Compound & Space group & Functional & Equilibrium volume V0 from ML force field relaxation only (no DFT relaxation) [Å³/atom] & Formation energy from a machine-learning potential on its own relaxed structure without DFT relaxation [eV atom⁻¹] & MLP-predicted formation energy with respect to competing phases for a structure relaxed by the MLP only, without DFT [meV atom⁻¹] \\
\hline
Na5O4Sc & Pmmn & a learned potential, on a structure that the potential relaxed and DFT didn't & 14.90 & -2.096 & 37 \\
Cd3Na14O20Sb4 & P1 & a learned potential, on a structure that the potential relaxed and DFT didn't & 12.11 & -1.777 & 24 \\
BC2Ca3F & Pnma & a learned potential, on a structure that the potential relaxed and DFT didn't & 16.78 & -0.914 & 205 \\
Ba3Sc4O9 & P-6c2 & a learned potential, on a structure that the potential relaxed and DFT didn't & 14.61 & -3.553 & 79 \\
LaYC2 & Cm & a learned potential, on a structure that the potential relaxed and DFT didn't & 21.32 & -0.281 & 82 \\